We ran r2SCAN+rVV10 on ZrGeO₄ (001) [I4₁/a] covered by Ta (110) [Im3̄m], fit 2 (remark: this method failed a lab check: work of separation) and found that its work of separation per unit area is 3.07 J/m2.
When P63mc BeO(10-10) on Fm-3m CsF(100) is calculated with r2SCAN+rVV10, the work of separation per unit area is 0.785 J/m2, the shortest distance across the interface is 1.59 Å and the interface dipole is 2.88 eV.
When Fm-3m LiF(100) on Cmcm AgCuS(010) is calculated with r2SCAN+rVV10, the work of separation per unit area is 0.218 J/m2, the shortest distance across the interface is 2.58 Å and the interface dipole is 0.0220 eV.
When C2/c SnNb2O6(100) on P63/mmc InGaO3(0001) is calculated with r2SCAN+rVV10, the work of separation per unit area is 1.09 J/m2, the shortest distance across the interface is 1.84 Å and the interface dipole is -0.33 eV.
When ZnGeP₂ (101) [I4̄2d] covered by Ni₃S₂ (101̄1) [R32] is calculated with r2SCAN+rVV10 (remark: this method failed a lab check: work of separation), the work of separation per unit area is 1.27 J/m2.
We ran r2SCAN+rVV10 on PtTe₂ (0001) [P3̄m1] covered by Na (110) [Im3̄m] and found that its work of separation per unit area is 0.879 J/m2, its shortest distance across the interface is 2.97 Å and its contact potential difference (CPD) is -1.55 eV.
When YPt₃ (111) [Pm3̄m] covered by Sb (0001) [R3̄m] is calculated with r2SCAN+rVV10, the work of separation per unit area is 1.78 J/m2, the shortest distance across the interface is 2.57 Å and the contact potential difference (CPD) is -0.02 eV.
We ran r2SCAN+rVV10 on Si (110) [Fd3̄m] covered by AlNbO₄ (201̄) [C2/m], fit 3 and found that its work of separation per unit area is 0.647 J/m2, its shortest distance across the interface is 1.74 Å and its interface dipole is -0.766 eV.
We ran r2SCAN+rVV10 on La₂O₃ (110) [Ia3̄] covered by CoAl (110) [Pm3̄m] (remark: this method failed a lab check: work of separation) and found that its work of separation per unit area is 1.40 J/m2.
When MgSe (100) [Fm3̄m] covered by Ca₂Si (001) [Pnma] is calculated with r2SCAN+rVV10, the work of separation per unit area is 0.80 J/m2, the shortest distance across the interface is 2.61 Å and the interface dipole is -0.72 eV.
We ran r2SCAN+rVV10 on F-43m AlSb(110) on Fm-3m NiO(100) and found that its work of separation per unit area is 0.45 J/m2, its shortest distance across the interface is 3.00 Å and its interface dipole is -0.21 eV.
We ran r2SCAN+rVV10 on MoO₃ (100) [Pnma] covered by Bi (0001) [R3̄m] (remark: this method failed a lab check: work of separation) and found that its work of separation per unit area is 0.50 J/m2.
When Au (111) [Fm3̄m] covered by VH₂ (111) [Fm3̄m] is calculated with r2SCAN+rVV10, the work of separation per unit area is 2.00 J/m2, the shortest distance across the interface is 2.47 Å and the contact potential difference (CPD) is -0.703 eV.
When TiO₂ (100) [P4₂/mnm] covered by HfZrO₄ (110) [P1̄] [baddeleyite (110)] is calculated with r2SCAN+rVV10, the work of separation per unit area is 1.18 J/m2, the shortest distance across the interface is 1.85 Å and the interface dipole is -1.46 eV.
We ran r2SCAN+rVV10 on Bi₂Te₃ (0001) [R3̄m] covered by ZrMo₂O₈ (201̄) [C2/c] and found that its work of separation per unit area is 0.327 J/m2, its shortest distance across the interface is 2.97 Å and its interface dipole is 0.778 eV.
We ran r2SCAN+rVV10 on R-3m MoB2(10-11) on R-3m PtCoO2(01-12) and found that its work of separation per unit area is 3.07 J/m2, its shortest distance across the interface is 1.39 Å and its contact potential difference (CPD) is 0.15 eV.
We ran r2SCAN+rVV10 on ZnTe (110) [F4̄3m] covered by Mg₃Nb₆O₁₁ (112̄0) [P3̄m1] and found that its work of separation per unit area is 1.20 J/m2, its shortest distance across the interface is 1.96 Å and its interface dipole is -0.59 eV.
When CdP₂ (100) [Pna2₁] covered by Ta₂C (0001) [P3̄m1] is calculated with r2SCAN+rVV10 (remark: this method failed a lab check: work of separation), the work of separation per unit area is 2.49 J/m2.
When RbBr (110) [Fm3̄m] covered by Rb₂Te (110) [Fm3̄m] is calculated with r2SCAN+rVV10, the work of separation per unit area is 0.27 J/m2, the shortest distance across the interface is 3.36 Å and the interface dipole is 0.06 eV.
When CdSnP₂ (101) [I4̄2d] covered by AlSb (110) [F4̄3m] is calculated with r2SCAN+rVV10, the work of separation per unit area is 0.96 J/m2, the shortest distance across the interface is 2.30 Å and the interface dipole is 0.48 eV.
We ran r2SCAN+rVV10 on P-3m1 CaMg2Bi2(0001) on C2/c Nb2O5(100) and found that its work of separation per unit area is 0.862 J/m2 and its shortest distance across the interface is 2.01 Å.
We ran r2SCAN+rVV10 on Pb₂ZrTiO₆ (110) [I4mm] [perovskite (100)] covered by NaBr (100) [Fm3̄m] and found that its work of separation per unit area is 0.961 J/m2, its shortest distance across the interface is 2.59 Å and its interface dipole is 1.16 eV.
We ran r2SCAN+rVV10 on Bi₂MoO₆ (120) [Pca2₁] covered by CsICl₂ (011̄2) [R3̄m] and found that its work of separation per unit area is 0.349 J/m2, its shortest distance across the interface is 2.93 Å and its interface dipole is -0.321 eV.
When Cu (001) in contact with MoSi₂ (110) is calculated with r2SCAN+rVV10, the interface separation energy is 3.24 J/m2, the adhesion energy W_ad (capped at twice the metal's surface energy) is 3.24 J/m2, the equilibrium wetting angle θ_eq is 53 deg and the interface spacing is 2.00 Å.